rev-vdW-DF2 run on Pd5Sn2 (C2/c, No. 15), Bi_Sn center, site fraction 1/8 finished: electronic density of states near the Fermi level (within about 0.4 eV) = 0.414 states/eV per atom